Calculated properties

crystal; space group; theory; conventional cell volume (Z = 1) [Å³]
Na2CaLaV4O10F2; Pm; r2SCAN meta-GGA; 221.6